Computed values

Crystal & Symmetry & Functional & Result \\
\hline
Cs4NaAu3 & Pmm2 & r²SCAN & average QTAIM atomic volume of Cs 46.6 Å^3; average QTAIM atomic volume of Na 33.6 Å^3; average QTAIM atomic volume of Au 46.8 Å^3 \\
Cs2RaZn3F12 & R-3m & r²SCAN & average QTAIM atomic volume of Cs 35.4 Å^3; average QTAIM atomic volume of Ra 26.2 Å^3; average QTAIM atomic volume of Zn 7.7 Å^3; average QTAIM atomic volume of F 14.9 Å^3 \\
ordered Sc2Te2.5Se0.5 & C2/m & r2SCAN+rVV10 & average QTAIM atomic volume of Sc 11.7 Å^3; average QTAIM atomic volume of Te 41.2 Å^3; average QTAIM atomic volume of Se 31.8 Å^3 \\
Sc6In5Sn & Immm & r²SCAN & average QTAIM atomic volume of Sc 13.9 Å^3; average QTAIM atomic volume of In 30.2 Å^3; average QTAIM atomic volume of Sn 32.9 Å^3 \\
Sr2Mg7 & R-3m & r²SCAN & average QTAIM atomic volume of Sr 24.4 Å^3; average QTAIM atomic volume of Mg 30.4 Å^3 \\
Ba4GeP & I41/amd & r²SCAN & average QTAIM atomic volume of Ba 34.2 Å^3; average QTAIM atomic volume of Ge 58.2 Å^3; average QTAIM atomic volume of P 46.7 Å^3 \\
ScTaFe2 & P4/mmm & r²SCAN & average QTAIM atomic volume of Sc 9.7 Å^3; average QTAIM atomic volume of Ta 15.6 Å^3; average QTAIM atomic volume of Fe 16.0 Å^3 \\
LaNiRh2Ga4 & R-3m & r²SCAN & average QTAIM atomic volume of La 23.7 Å^3; average QTAIM atomic volume of Ni 11.8 Å^3; average QTAIM atomic volume of Rh 19.8 Å^3; average QTAIM atomic volume of Ga 15.1 Å^3 \\
Au6InGa2 & C2/c & r²SCAN & average QTAIM atomic volume of Au 20.5 Å^3; average QTAIM atomic volume of In 16.9 Å^3; average QTAIM atomic volume of Ga 12.8 Å^3 \\
Ta6Nb5 & C2/m & r²SCAN & average QTAIM atomic volume of Ta 18.6 Å^3; average QTAIM atomic volume of Nb 17.4 Å^3 \\
ScNb3Fe8 & R3m & r²SCAN & average QTAIM atomic volume of Sc 10.2 Å^3; average QTAIM atomic volume of Nb 15.6 Å^3; average QTAIM atomic volume of Fe 13.7 Å^3 \\
bixbyite-type aluminium oxide & - & r²SCAN & average QTAIM atomic volume of Al 3.3 Å^3; average QTAIM atomic volume of O 12.4 Å^3 \\